With DFT (r2SCAN), we obtain for ScTi5Sn3 (#193) a unit-cell volume (18 atoms) of 341.5 Å³.
With r2SCAN+rVV10, we obtain for Pr2Os2I (#194) a volume of the unit cell of 278.9 Å³ and a number of formula units Z of 2.
Calculations on Na2FeO3 (#164) with r2SCAN+U yield a cell volume V of 67.44 Å³, a number of formula units Z of 1 and a volume per atom of 11.24 Å³.
Calculations on GaGeSe3 (#162) with r2SCAN+rVV10 yield a volume of the unit cell (Z = 2) of 237.6 Å³.
Calculations on potassium magnesium vanadate (KMgVO4) (#63) with DFT (r2SCAN) yield a cell volume of 372.4 Å³ and a number of formula units Z of 4.
With DFT (PBEsol), we obtain for Y2CoMnO6 (P21/c) a unit cell volume of 212.2 Å³, a number of formula units Z of 2 and a volume per atom of 10.61 Å³.
Calculations on Fe2PtNi9 (#123) with DFT (PBEsol) yield a volume of the unit cell of 131.4 Å³ and a number of atoms in the cell of 12.
With RPBE, we obtain for cesium antimony bromide (Cs3Sb2Br9) (#164) a unit cell volume (14 atoms) of 650.7 Å³ and a volume per atom of 46.48 Å³.
With WC, we obtain for lanthanum monosulfide (LaS) (#139) a unit cell volume (Z = 2) of 98.24 Å³.
Calculations on Ir5Be6Ga (Immm) with DFT (r2SCAN) yield a volume of the unit cell (Z = 2) of 260.9 Å³.
With MACE-MPA-0 (machine-learned potential), we obtain for In4BiAs2Sb (#115) a unit cell volume (Z = 1) of 270.7 Å³.
With r2SCAN+rVV10, we obtain for MnTiBr4 (P-3m1) a conventional cell volume (6 atoms) of 157.4 Å³.
With DFT (r2SCAN), we obtain for Ti4TaNb2C2N5 (#166) a cell volume (hexagonal axes) of 427.6 Å³ and a number of formula units Z of 3.
Calculations on HfReMn (#38) with DFT (r2SCAN) yield a conventional cell volume (Z = 8) of 390.5 Å³ and a volume per atom of 16.27 Å³.
Calculations on CaAu2Si (R-3m) with BEEF-vdW yield a volume of the conventional unit cell (hexagonal axes) of 263.9 Å³, a number of atoms in the cell of 12 and a volume per atom of 21.99 Å³.
With DFT (PBEsol), we obtain for sodium peroxide (NaO) (#194) a cell volume of 99.18 Å³ and a number of atoms in the cell of 8.
With rVV10, we obtain for TiNb3SSe7 (#156) a cell volume (Z = 1) of 267.3 Å³ and a volume per atom of 22.27 Å³.
Calculations on Bi2PbSnO6 (#25) with SCAN yield a volume of the conventional unit cell of 167.1 Å³, a number of formula units Z of 1 and a volume per atom of 16.71 Å³.
Calculations on BaIrBe (P4/nmm) with r2SCAN+rVV10 yield a unit cell volume of 130.5 Å³, a number of atoms in the cell of 6 and a volume per atom of 21.75 Å³.
With PET-OMat-S (machine-learned potential), we obtain for Na2LiSn (P63/mmc) a unit cell volume (8 atoms) of 218.6 Å³.
With DFT (r2SCAN), we obtain for CaRh3 (#166) a volume of the conventional unit cell (hexagonal axes) of 619.6 Å³ and a number of atoms in the cell of 36.
With RPBE, we obtain for InPS4 (#82) a unit-cell volume of 343.3 Å³, a number of formula units Z of 2 and a volume per atom of 28.61 Å³.
With DFT (PBE), we obtain for layered perovskite Sr2MoO4 a volume of the conventional unit cell (14 atoms) of 203.2 Å³ and a volume per atom of 14.51 Å³.
Calculations on ZrRh (Cmcm) with vdW-DF2 yield a volume of the conventional unit cell of 157.2 Å³, a number of atoms in the cell of 8 and a volume per atom of 19.64 Å³.